First-principles data

Q: What does GGA-PBE give for Heusler MnRu2Ge?
A: The cell volume (16 atoms) is 216.0 Å³ and the volume per atom is 13.50 Å³.